Calculated properties

SrAcAlO4 (I4mm) by r2SCAN -> net moment 0.0 μB/atom